First-principles data

compound	symmetry	theory	electron Fröhlich coupling constant α	large electron polaron binding energy [meV]	large-polaron mass m_pol (electrons) [mₑ]	dimensionless Fröhlich parameter α (holes)	large hole polaron binding energy [meV]	clamped-ion dielectric constant ε∞ for polaron modeling
orthorhombic calcium zirconate	Pnma, #62	DFT-r2SCAN	2.77	213.4	1.644	3.83	303.0	4.27